Calculated properties

Y6CuS5 (C2/m); r2SCAN; stiffness coefficient c44 69.2 GPa; stiffness coefficient c55 67.8 GPa; stiffness coefficient c66 53.1 GPa; stiffness coefficient c15 -22.0 GPa; stiffness coefficient c25 22.0 GPa; stiffness coefficient c35 -1.1 GPa
CuIn2SeS3 (P1); r2SCAN; stiffness coefficient c45 -0.4 GPa; stiffness coefficient c46 -0.2 GPa; stiffness coefficient c56 -0.7 GPa
double perovskite Sr2ScNbO6 (P21/c, monoclinic); r2SCAN; stiffness coefficient c44 95.3 GPa; stiffness coefficient c55 92.5 GPa; stiffness coefficient c66 82.6 GPa; stiffness coefficient c15 -1.3 GPa; stiffness coefficient c25 1.3 GPa; stiffness coefficient c35 -1.0 GPa
Y2CrNiSi2C (Cm, monoclinic); r2SCAN; stiffness coefficient c46 3.5 GPa
Sr2Ti4O9F2 (C2/m, monoclinic); r2SCAN; stiffness coefficient c46 5.4 GPa
YbRhGe (Pnma); r2SCAN; stiffness coefficient c44 56.5 GPa; stiffness coefficient c55 47.3 GPa; stiffness coefficient c66 58.9 GPa
6-MnP4 (P-1, triclinic); r2SCAN; stiffness coefficient c45 1.5 GPa; stiffness coefficient c46 8.4 GPa; stiffness coefficient c56 -0.6 GPa
calcium palladium phosphide (Ca2Pd6P3) (P-62m, hexagonal); r2SCAN; stiffness coefficient c11 181 GPa; stiffness coefficient c12 97.3 GPa; stiffness coefficient c13 87.8 GPa; stiffness coefficient c33 185 GPa; stiffness coefficient c44 42.8 GPa
sodium oxide (NaO3) (Imm2, orthorhombic); r2SCAN and HSE06; stiffness coefficient c11 35.4 GPa; stiffness coefficient c12 27.2 GPa; stiffness coefficient c13 17.3 GPa; stiffness coefficient c22 88.9 GPa; stiffness coefficient c23 21.9 GPa; stiffness coefficient c33 36.5 GPa
Fe-Co-Al compound FeCoAl (P3m1, trigonal); r2SCAN; stiffness coefficient c11 323 GPa; stiffness coefficient c12 113 GPa; stiffness coefficient c13 80.3 GPa; stiffness coefficient c33 344 GPa; stiffness coefficient c44 26.0 GPa; stiffness coefficient c14 -52.7 GPa
YRhPdGe2 (P4/nmm); r2SCAN; stiffness coefficient c11 188 GPa; stiffness coefficient c12 110 GPa; stiffness coefficient c13 120 GPa; stiffness coefficient c33 174 GPa; stiffness coefficient c44 40.4 GPa; stiffness coefficient c66 70.3 GPa
cobalt platinum oxide (CoPtO4) (Fdd2, orthorhombic); r2SCAN+U; stiffness coefficient c11 230 GPa; stiffness coefficient c12 189 GPa; stiffness coefficient c13 94.3 GPa; stiffness coefficient c22 318 GPa; stiffness coefficient c23 141 GPa; stiffness coefficient c33 460 GPa
Cs2ZnP2Se6 (P-1, triclinic); r2SCAN+rVV10; stiffness coefficient c45 3.3 GPa; stiffness coefficient c46 0.5 GPa; stiffness coefficient c56 2.1 GPa
C10H16CoO10 (P-1, triclinic); r2SCAN+U+rVV10; stiffness coefficient c44 8.4 GPa; stiffness coefficient c55 27.0 GPa; stiffness coefficient c66 11.5 GPa; stiffness coefficient c14 6.4 GPa; stiffness coefficient c15 20.8 GPa; stiffness coefficient c16 8.3 GPa
Mg-In-Sn compound Mg3In2Sn3 (Immm, orthorhombic); r2SCAN; stiffness coefficient c11 72.2 GPa; stiffness coefficient c12 39.7 GPa; stiffness coefficient c13 33.6 GPa; stiffness coefficient c22 65.7 GPa; stiffness coefficient c23 46.1 GPa; stiffness coefficient c33 55.7 GPa
LaS2 (Pnma); r2SCAN; stiffness coefficient c44 33.9 GPa; stiffness coefficient c55 48.2 GPa; stiffness coefficient c66 35.1 GPa
barium strontium tungsten oxide (Ba2SrWO6) (P21/c, monoclinic); r2SCAN; stiffness coefficient c11 174 GPa; stiffness coefficient c12 108 GPa; stiffness coefficient c13 83.2 GPa; stiffness coefficient c22 166 GPa; stiffness coefficient c23 53.9 GPa; stiffness coefficient c33 193 GPa
RbTlSiSe2S (C2/m, monoclinic); r2SCAN+rVV10; stiffness coefficient c46 0.3 GPa
Sc4NS2 (Cmmm, orthorhombic); r2SCAN; stiffness coefficient c44 61.1 GPa; stiffness coefficient c55 96.4 GPa; stiffness coefficient c66 61.2 GPa
Ca-Mg-Ag compound Ca4Mg3Ag (P4/mmm, tetragonal); r2SCAN; stiffness coefficient c11 40.4 GPa; stiffness coefficient c12 22.7 GPa; stiffness coefficient c13 24.5 GPa; stiffness coefficient c33 36.6 GPa; stiffness coefficient c44 22.9 GPa; stiffness coefficient c66 22.8 GPa
Mg-Rh-Au compound Mg4RhAu (C2/m, monoclinic); r2SCAN; stiffness coefficient c11 88.0 GPa; stiffness coefficient c12 52.6 GPa; stiffness coefficient c13 39.9 GPa; stiffness coefficient c22 125 GPa; stiffness coefficient c23 70.2 GPa; stiffness coefficient c33 114 GPa
strontium yttrium silver sulfide (Sr2YAg5S6) (C2/m, monoclinic); r2SCAN; stiffness coefficient c46 4.0 GPa
cobalt titanium fluoride (CoTiF6) (R-3, rhombohedral); r2SCAN+U; stiffness coefficient c15 -5.4 GPa
ZrSn(PO4)2 (C2/m, monoclinic); r2SCAN; stiffness coefficient c46 14.7 GPa
Y-Sc-Al compound YSc2Al2 (P4/mbm, tetragonal); r2SCAN; stiffness coefficient c11 137 GPa; stiffness coefficient c12 35.1 GPa; stiffness coefficient c13 38.2 GPa; stiffness coefficient c33 79.7 GPa; stiffness coefficient c44 58.9 GPa; stiffness coefficient c66 52.9 GPa
Ag2CdZn3Ga2S8 (P1, triclinic); r2SCAN; stiffness coefficient c11 126 GPa; stiffness coefficient c12 45.6 GPa; stiffness coefficient c13 48.5 GPa; stiffness coefficient c22 103 GPa; stiffness coefficient c23 56.4 GPa; stiffness coefficient c33 104 GPa
Rh-Pd-Pt compound RhPd2Pt6 (C2/m, monoclinic); r2SCAN; stiffness coefficient c11 364 GPa; stiffness coefficient c12 186 GPa; stiffness coefficient c13 168 GPa; stiffness coefficient c22 357 GPa; stiffness coefficient c23 171 GPa; stiffness coefficient c33 364 GPa
Dy2Ni3B6 (Cmmm); r2SCAN; stiffness coefficient c44 154 GPa; stiffness coefficient c55 171 GPa; stiffness coefficient c66 147 GPa
tantalum molybdenum carbide (Ta4MoC4) (I4/m, tetragonal); r2SCAN; stiffness coefficient c16 28.1 GPa
C6H10Cl6O2 (P21/c, monoclinic); r2SCAN+rVV10; stiffness coefficient c44 3.5 GPa; stiffness coefficient c55 4.1 GPa; stiffness coefficient c66 5.5 GPa; stiffness coefficient c15 -1.6 GPa; stiffness coefficient c25 1.1 GPa; stiffness coefficient c35 0.9 GPa
Ta-Nb-Au compound Ta3Nb2Au (P4/mmm, tetragonal); r2SCAN; stiffness coefficient c11 267 GPa; stiffness coefficient c12 178 GPa; stiffness coefficient c13 153 GPa; stiffness coefficient c33 274 GPa; stiffness coefficient c44 48.0 GPa; stiffness coefficient c66 67.7 GPa
titanium manganese boride (Ti2MnB2) (P4/mbm, tetragonal); r2SCAN; stiffness coefficient c11 481 GPa; stiffness coefficient c12 121 GPa; stiffness coefficient c13 127 GPa; stiffness coefficient c33 438 GPa; stiffness coefficient c44 220 GPa; stiffness coefficient c66 207 GPa